Calculated properties

AgZn2AlTe4 in I-42m, Li on Zn's site | DFT-HSE06 | (0/-1) thermodynamic transition level above the valence band edge 0.05 eV | (0/-1) thermodynamic transition level below the conduction band edge 2.03 eV
bixbyite scandium(III) oxide, Mg_Sc–Mg_Sc pair | DFT-r2SCAN | (0/-2) thermodynamic transition level above the valence band edge 0.53 eV